{"compound": "CrPb2O5", "space_group": "C2/m", "system": "+0.8% uniaxial strain along [100]", "method": "r²SCAN", "low-frequency dielectric constant": 26.2}
{"compound": "ferroelectric orthorhombic ZrO₂", "system": "+2% equibiaxial strain in (100)", "method": "PBEsol", "low-frequency dielectric constant": 28.8, "experiment": "unstrained ZrO2 (phase not stated): static permittivity 25"}
{"compound": "Ca₃Cu₂Zn₂P₄", "space_group": "#164", "method": "r²SCAN", "low-frequency dielectric constant": 18.0}
{"compound": "CdSiP₂", "space_group": "#122", "method": "r2SCAN+rVV10", "low-frequency dielectric constant": 12.0}
{"compound": "Li2SnF6", "space_group": "P-31m", "system": "-0.5% uniaxial strain along [11-20]", "method": "r²SCAN", "low-frequency dielectric constant": 6.6}
{"compound": "HgWO₄", "space_group": "#15", "method": "r2SCAN+D4", "low-frequency dielectric constant": 12.3}
{"compound": "CuAu-ordered GaAlN₂", "space_group": "#115", "method": "PBEsol", "low-frequency dielectric constant": 9.3}
{"compound": "Na₃Li₄Zn₃Cl₁₃", "space_group": "#173", "method": "r²SCAN", "low-frequency dielectric constant": 5.5}
{"compound": "CaAl₂O₄-II", "method": "r²SCAN", "low-frequency dielectric constant": 9.4}
{"compound": "BaNbO₂N", "space_group": "#26", "method": "r²SCAN", "low-frequency dielectric constant": 33.6}
{"compound": "anatase HfO2", "space_group": "I41/amd", "system": "-2% biaxial strain in the (001) plane", "method": "PBE", "low-frequency dielectric constant": 12.1, "experiment": "unstrained HfO2 (phase not stated): static permittivity 24"}
{"compound": "LuAlO₃", "space_group": "#140", "method": "PBE", "low-frequency dielectric constant": 48.2, "experiment": "LuAlO3 (orthorhombic, Pnma): static permittivity 12 (film, accumulation capacitance)"}